wurtzite AlN
functional: DFT-LDA
conventional cell volume: 41.08 Å³
number of atoms in the cell: 4

altaite (PbTe)
functional: WC
cell volume V (Z = 4): 269.9 Å³

PtPdNi [Imm2]
functional: DFT (PBE)
volume of the conventional unit cell (Z = 2): 84.84 Å³

Ir7Lu3B2 [R-3m]
functional: DFT (r2SCAN)
conventional cell volume (hexagonal axes): 551.2 Å³
number of atoms in the cell: 36

Y2Cr2In [Cmmm]
functional: DFT (PBEsol)
unit cell volume (Z = 2): 208.7 Å³

BiLa6S12 [R-3]
functional: HISS
unit cell volume (hexagonal axes, Z = 3): 1563 Å³

CuSr2O3 [Immm]
functional: HISS
cell volume: 171.8 Å³
number of formula units Z: 2

Pt2HfMgSb2 [I-42d]
functional: DFT (r2SCAN)
unit-cell volume (24 atoms): 509.3 Å³
volume per atom: 21.22 Å³

Eu2ZrTiO6 [P4/mmm]
functional: MACE-MPA-0 (machine-learned potential)
conventional cell volume: 135.6 Å³
number of formula units Z: 1

AuNaC2N2 [R-3]
functional: DFT (PBE)
unit cell volume (hexagonal axes, Z = 9): 997.3 Å³

Sr4I5F3 [P-62m]
functional: DFT (r2SCAN)
cell volume: 356.4 Å³
number of formula units Z: 1
volume per atom: 29.70 Å³

Ag2ZnPbSe4 [I-4]
functional: DFT (r2SCAN)
unit-cell volume (Z = 2): 434.2 Å³